Simulation summary

r2SCAN gives F$_{8}$H$_{2}$IrK$_{2}$ (P2$_{1}$/c) an E$_{coh}$ (SOC) of 3.74 eV atom⁻¹. r2SCAN predicts that yttrium platinum sulfide (Y2PtS) (R-3m) has an E$_{coh}$ (SOC) of 5.77 eV atom⁻¹. r2SCAN gives Cu6IrO8Cl (Fm-3m) an E$_{coh}$ (SOC) of 4.16 eV atom⁻¹. r2SCAN gives LiO$_{6}$PtY$_{2}$ (P2$_{1}$/c) an E$_{coh}$ (SOC) of 5.70 eV atom⁻¹. r²SCAN+rVV10 predicts that C$_{12}$H$_{18}$ClIrO (P$\bar{1}$) has an E$_{coh}$ (SOC) of 4.59 eV atom⁻¹.